Q: What does r2SCAN+rVV10 give for K2Np2PuSe6 (C2/m)?
A: The degree of spin polarization of the current is 100 %.

Task: estimate the DFT-r2SCAN result for RbMg(CO3)2 (C2/c).
Answer: degree of spin polarization of the current -100 %

Q: What does r2SCAN+rVV10 give for Sc3BrCl7 (Cm)?
A: The degree of spin polarization of the current is 100 %.